Simulation summary

r2SCAN gives Ba2InRuO6 in Fm-3m a distance to the next valence band of its spin of 0.27 eV.
r²SCAN+U predicts that SrV3O7 in Pmmn has a distance to the next valence band of its spin of 0.08 eV.
r²SCAN+U gives Na3Ni(CO3)(PO4) in P2_1/m a distance to the next valence band of its spin of 0.00 eV.
r²SCAN+U+rVV10 gives Tl2Cu2MnBr6 in C2/m a distance to the next valence band of its spin of 0.04 eV.
r²SCAN+U predicts that Sr4Fe3ReO12 in Im-3m has a distance to the next valence band of its spin of 0.00 eV.
r2SCAN gives Cu3VO6 in Cmc21 a distance to the next valence band of its spin of 0.16 eV.
r²SCAN+U gives Bi6Zn3Fe4O24 in P-1 a distance to the next valence band of its spin of 0.08 eV.
r²SCAN+rVV10 predicts that Cs3LiNp3S8 in R-3m has a distance to the next valence band of its spin of 0.00 eV.